First-principles data

A neutral N interstitial defect in ordered NbS0.5Se1.5 (P-6m2) (cell size N_atoms = 36) was studied in r²SCAN+D3(BJ), where its largest displacement of a host atom equals 0.722 Å. Within PBEsol, neutral interstitial Cr in KCrC4H4O10 (C2/m) (cell size N_atoms = 40) is found to have a largest displacement of a host atom of 0.768 Å. Within r2SCAN, a neutral W vacancy (next to 3 Ti and 11 W) in W6Ti (R-3m) (cell size N_atoms = 28) is found to have a largest displacement of a host atom of 0.053 Å. A neutral B interstitial defect in In2AgAuNi (P3m1) (cell size N_atoms = 30) was studied in PBEsol, where its largest displacement of a host atom equals 2.206 Å.